First-principles data

orthorhombic BaB₄O₇ [Pmn2₁] by DFT (r2SCAN) -> effective mass of electrons 2.00 m₀
K5AgO2Se [P4/mmm] by DFT (PBEsol) -> effective mass of electrons 0.54 m₀
trigonal Cs₃BrCl₂ [P3̄m1] by r2SCAN+rVV10 -> effective mass of electrons 0.41 m₀
orthorhombic MgBe₃S₃Se [Pmm2] by DFT (r2SCAN) (remark: doubtful) -> effective mass of electrons 0.41 m₀
orthorhombic BaCaBi₂O₄I₂ [Amm2] by DFT (PBEsol) -> effective mass of electrons 0.57 m₀
trigonal LiPbYF₆ [P3̄1c] by DFT (r2SCAN) -> effective mass of electrons 1.10 m₀
K4TlPu3O12 [Fmmm] by DFT (r2SCAN) -> effective mass of electrons 4.80 m₀
monoclinic La₂Al₂SeS₃ [Pm] by mBJ -> effective mass of electrons 1.52 m₀